## orthorhombic LiSrSb (Pnma), holes
HSE06 with spin–orbit coupling results
thermopower at 600 K for a doping level of 1e+18 cm⁻³: 457 μV K⁻¹
thermopower at 600 K for a doping level of 1e+19 cm⁻³: 268 μV K⁻¹
thermopower at 600 K for a doping level of 1e+20 cm⁻³: 122 μV K⁻¹

## MgS2 (Pa-3)
r2SCAN results
shear elastic modulus: 42.0 GPa
elastic modulus (E): 104 GPa
Poisson's ratio: 0.24
theoretical density: 2.58 g/cm^3
K: 66.4 GPa
universal anisotropy factor AU: 0.01

## tetragonal Li₂CeAmMo₄O₁₆ (P4̄)
r²SCAN+U results
E_f: -2.4 eV per atom

## rhombohedral Sc₂MoN (R3̄m)
r2SCAN results
E_f: -0.8 eV per atom

## triclinic CsEuTe₃O₈ (P1̄)
HSE06 results
calculated minimum direct band gap: 2.41 eV

## β-(AlₓGa₁₋ₓ)₂O₃ (x = 0.75)/β-Al₁.₅In₀.₂₅Ga₀.₂₅O₃, strained to β-Al₁.₅In₀.₂₅Ga₀.₂₅O₃ (2̄01)
a dielectric-dependent hybrid with spin–orbit coupling results
electron barrier from the first layer into the second layer: -0.221 eV
calculated Eg(first layer): 6.845 eV
calculated Eg(second layer): 6.357 eV

## trigonal ZrSeS (P3m1)
r²SCAN+rVV10 results
K/G: 1.46
speed of sound (longitudinal): 3.85 km s⁻¹
transverse wave speed cT: 2.30 km s⁻¹
average sound speed v_avg: 2.55 km s⁻¹
ΘD: 262 K
amorphous limit of the lattice thermal conductivity: 0.56 W/(m K)

## orthorhombic Ti₅In (Cmmm)
r2SCAN results
mean In Bader volume: 28.1 Å^3

## Ni2Te3O8 (C2/c)
r²SCAN+U shifted to the HSE06 gap results
refractive index at 589 nm in a direction 30° from the a axis: 2.07
b-axis refractive index at 589 nm: 2.09
n at 589 nm along the indicatrix axis 22° from the crystallographic c axis: 2.21

## orthorhombic CsCeSiS₄ (Pnma)
r²SCAN+rVV10 results
E_VBM − E_VBM(opposite spin): 1.51 eV
opposite-spin CBM relative to the overall CBM: 0.81 eV

## tetragonal Cu₃InSe₄ (I4̄2m)
r2SCAN results
Cu 3d partial density of states at the Fermi level per eV per Cu atom: 0.72
In 5s partial density of states at the Fermi level per eV per In atom: 0.018
In 5p partial density of states at the Fermi level per eV per In atom: 0.087
Se 4p partial density of states at the Fermi level per eV per Se atom: 0.82

## tetragonal CdGa₂SnAs₄ (I4̄2m)
r²SCAN+rVV10 results
E_above_hull: 24 meV per atom
atomization energy per atom: 3.17 eV per atom
theoretical density: 5.54 g/cm^3
formation energy with SOC: -0.286 eV per atom

## ThBrCl3 (Cmcm)
HSE06 results
calculated energy gap: 4.2 eV

## tetragonal CeP₂S₆ (P4₂/m)
r²SCAN+rVV10 results
E_above_hull: 21 meV per atom
atomization energy per atom: 4.22 eV per atom
theoretical density: 2.87 g/cm^3

## orthorhombic CrAs₂(010) surface (Cmc2₁), 5.7 Å film
r2SCAN results
remark: doubtful: the cells may be in different spin or electronic states, so their differences needn't come from the stated change
surface energy γ: 0.2 J m-2

## rhombohedral AuSb₂As (R3̄m)
r2SCAN results
unscreened plasma energy of the conduction electrons: 9.20 eV
first (lowest) plasmon energy: 16.08 eV
Q_LSP (−ε′/ε″) at 633 nm: 2.1
solar absorptance at zero transmittance: 12 %
luminous transmittance of a 10 nm thick film: 14 %
width of the hyperbolic frequency range: 0.00 eV

## trigonal RuCo₆Ag₃ (P3m1)
HSE06 results
remark: doubtful
cell volume per atom: 14 A^3/atom

## orthorhombic Rb₄AuBr₃ (Cmmm)
PBEsol results
minimum optical phonon frequency ω_min at the Γ point (imaginary modes negative): 26.37 cm-1
mean electronic dielectric constant ε∞: 2.862
isotropically averaged refractive index n(λ → ∞): 1.692

## monoclinic Sc₂CuGa₂(010) surface (C2/m), 6.2 Å film
r2SCAN results
average nearest-neighbor distance ⟨dNN⟩: 2.587 Å
slab thickness d between the centres of the outermost atoms: 4.563 Å
min. internuclear distance: 2.353 Å

## double perovskite Ba₂YSbO₆, holes
HSE06 with spin–orbit coupling results
thermopower at 300 K for a doping level of 1e+18 cm⁻³: 742 μV K⁻¹
thermopower at 300 K for a doping level of 1e+19 cm⁻³: 543 μV K⁻¹
thermopower at 300 K for a doping level of 1e+20 cm⁻³: 347 μV K⁻¹
thermopower at 300 K for a doping level of 1e+21 cm⁻³: 161 μV K⁻¹

## monoclinic Cu₂Sb₂Se₅ (C2/m)
r²SCAN+D3(BJ) results
N(E) within ~0.2 eV of EF: 0.532 states/eV per atom

## orthorhombic Ru₆ZnSi₅ (Immm)
r2SCAN results
nearest-neighbour Ru–Si distance: 2.50 Å
nearest-neighbour Ru–Zn distance: 2.56 Å

## tetragonal BiHfNbO₆ (P4₂nm)
r2SCAN results
cell volume per atom: 13 A^3/atom

## rhombohedral HgZnS₂ (R3m)
r2SCAN results
shear elastic modulus: 22.0 GPa
elastic modulus (E): 59.4 GPa
Poisson's ratio: 0.35
theoretical density: 6.06 g/cm^3
K: 65.6 GPa
universal anisotropy factor AU: 1.1

## tetragonal XeF₂ (I4/mmm), at 4 GPa
HSE06+D3 results
remark: without LO-TO splitting
highest-frequency Γ mode without LO–TO splitting: 530 cm-1

## La3Ru2Sn7 (Cmmm)
r2SCAN results
La 5d partial density of states at the Fermi level per eV per La atom: 0.57
La 4f partial density of states at the Fermi level per eV per La atom: 0.12
Ru 4d partial density of states at the Fermi level per eV per Ru atom: 0.84
Sn 5s partial density of states at the Fermi level per eV per Sn atom: 0.058
Sn 5p partial density of states at the Fermi level per eV per Sn atom: 0.32

## monoclinic VPO₄·2H₂O (P2₁/c)
r²SCAN+U results
O 2p electron count per atom (filled states): 5.0
DOS-weighted average of E − E_VBM over occupied O 2p states: -4.80 eV

## orthorhombic Hf₃SiC (Cmcm)
r2SCAN results
principal EFG component Vzz at the Si site: -0.83 ×10²¹ V/m²
EFG asymmetry parameter η at the Si site: 0.68
principal EFG component Vzz at the C site: -0.49 ×10²¹ V/m²
EFG asymmetry parameter η at the C site: 0.26

## monoclinic CrV₂Se₆ (C2/m)
r²SCAN+rVV10 results
46 component of the elastic stiffness tensor in Voigt notation: 12.7 GPa

## rhombohedral ZnGa₂Al₄ (R3̄m)
r2SCAN results
shear elastic modulus: 21.6 GPa
elastic modulus (E): 59.4 GPa
Poisson's ratio: 0.38
theoretical density: 4.63 g/cm^3
K: 81.1 GPa
universal anisotropy factor AU: 0.04

## rhombohedral VMo₇ (R3̄m)
r2SCAN results
width of the hyperbolic frequency range: 0.00 eV
mean imaginary dielectric constant ε₂ due to interband transitions at wavelengths of 800 to 2500 nm: 28

## tetragonal Pd₁₄InAl (P4/mmm)
r2SCAN results
nearest-neighbour Pd–Al distance: 2.72 Å
shortest Pd–Pd bond length: 2.75 Å
nearest-neighbour Pd–In distance: 2.77 Å